Simulation summary

Calculations on CaYZn₂ (#225) with r²SCAN yield a mean net atomic charge of Ca from Bader analysis of 1.30 e, a mean net atomic charge of Y from Bader analysis of 1.44 e and a mean net atomic charge of Zn from Bader analysis of -1.37 e.

Calculations on Nb₅VRu₂ (#139) with r²SCAN yield a mean net atomic charge of Nb from Bader analysis of 0.51 e, a mean net atomic charge of V from Bader analysis of 0.35 e and a mean net atomic charge of Ru from Bader analysis of -1.45 e.

Calculations on Ca3Cu3Ag (C2/m) with r²SCAN yield a mean net atomic charge of Ca from Bader analysis of 1.33 e, a mean net atomic charge of Cu from Bader analysis of -1.04 e and a mean net atomic charge of Ag from Bader analysis of -0.86 e.

With r²SCAN, we obtain for beta-NiGa a mean net atomic charge of Ni from Bader analysis of -0.34 e and a mean net atomic charge of Ga from Bader analysis of 0.34 e.

Calculations on La₂Ni₁₆In (#160) with r²SCAN yield a mean net atomic charge of La from Bader analysis of 1.47 e, a mean net atomic charge of Ni from Bader analysis of -0.22 e and a mean net atomic charge of In from Bader analysis of 0.53 e.

With r²SCAN, we obtain for Na₅Nd₄Si₄O₁₆F (#82) a mean net atomic charge of Na from Bader analysis of 0.89 e, a mean net atomic charge of Nd from Bader analysis of 2.27 e, a mean net atomic charge of Si from Bader analysis of 3.30 e, a mean net atomic charge of O from Bader analysis of -1.62 e and a mean net atomic charge of F from Bader analysis of -0.86 e.

With r²SCAN, we obtain for Sc₂Ta₄Zn₃C₃ (#15) a mean net atomic charge of Sc from Bader analysis of 1.62 e, a mean net atomic charge of Ta from Bader analysis of 1.28 e, a mean net atomic charge of Zn from Bader analysis of -0.76 e and a mean net atomic charge of C from Bader analysis of -2.03 e.

Calculations on NiPtGe₂ (#11) with r²SCAN yield a mean net atomic charge of Ni from Bader analysis of -0.06 e, a mean net atomic charge of Pt from Bader analysis of -0.73 e and a mean net atomic charge of Ge from Bader analysis of 0.39 e.

With r²SCAN, we obtain for WMnPt₁₄ (#123) a mean net atomic charge of W from Bader analysis of 1.48 e, a mean net atomic charge of Mn from Bader analysis of 1.13 e and a mean net atomic charge of Pt from Bader analysis of -0.19 e.

With r2SCAN+rVV10, we obtain for InTaOBr₂Cl₂ (#5) a mean net atomic charge of In from Bader analysis of 0.81 e, a mean net atomic charge of Ta from Bader analysis of 2.68 e, a mean net atomic charge of O from Bader analysis of -1.17 e, a mean net atomic charge of Br from Bader analysis of -0.55 e and a mean net atomic charge of Cl from Bader analysis of -0.61 e.

With r²SCAN, we obtain for BaPt₄Sn₁₂ (#204) a mean net atomic charge of Ba from Bader analysis of 1.24 e, a mean net atomic charge of Pt from Bader analysis of -1.23 e and a mean net atomic charge of Sn from Bader analysis of 0.31 e.

With r²SCAN, we obtain for ScB₄ (#127) a mean net atomic charge of Sc from Bader analysis of 1.71 e and a mean net atomic charge of B from Bader analysis of -0.43 e.

With r²SCAN, we obtain for Nb₄Ru₄Ir₅ (#87) a mean net atomic charge of Nb from Bader analysis of 1.40 e, a mean net atomic charge of Ru from Bader analysis of -0.33 e and a mean net atomic charge of Ir from Bader analysis of -0.86 e.

With r²SCAN, we obtain for AmRe₃O₁₂ (#176) a mean net atomic charge of Am from Bader analysis of 2.35 e, a mean net atomic charge of Re from Bader analysis of 2.96 e and a mean net atomic charge of O from Bader analysis of -0.94 e.

With r²SCAN, we obtain for SrAuGe₃ (#107) a mean net atomic charge of Sr from Bader analysis of 1.45 e, a mean net atomic charge of Au from Bader analysis of -0.96 e and a mean net atomic charge of Ge from Bader analysis of -0.16 e.

With r2SCAN+rVV10, we obtain for C₄S₃Cl₄ (#2) a mean net atomic charge of C from Bader analysis of -0.08 e, a mean net atomic charge of S from Bader analysis of 0.38 e and a mean net atomic charge of Cl from Bader analysis of -0.20 e.